Computed values

[r²SCAN] AgCu [P4/mmm, tetragonal] (remark: doubtful): Fermi-surface average of vF = 12.45 10⁵ m/s
[HSE06+D3(BJ)] iridium disulfide [R-3m, rhombohedral]: Fermi-surface average of vF = 3.507 10⁵ m/s
[r²SCAN] MnAgZnIn [P4mm, tetragonal]: Fermi-surface average of vF = 5.672 10⁵ m/s, electron spin polarization in an energy window around EF = -39.02 %, maximum site-projected spin moment = 3.773 Bohr magnetons
[mTASK] L12 Au3Cu: Fermi-surface average of vF = 10.30 10⁵ m/s
[r²SCAN] NbZrN2 [P-6m2, hexagonal] (remark: doubtful): Fermi-surface average of vF = 4.243 10⁵ m/s
[r2SCAN-L] TiHf2Ga [P4/mmm, tetragonal] (remark: doubtful): Fermi-surface average of vF = 2.435 10⁵ m/s
[LDA] AlZn3 [R-3m], -1.5% biaxial strain in the (0001) plane (remark: doubtful): Fermi-surface average of vF = 13.74 10⁵ m/s
[r²SCAN] TaMo [Fd-3m, cubic], in the WMo lattice (remark: doubtful): Fermi-surface average of vF = 7.397 10⁵ m/s